DFT results

compound, symmetry, method, conventional cell volume [Å³], number of atoms in the cell
TaZr2N4, "C2/m, no. 12", r²SCAN, 177.0, 14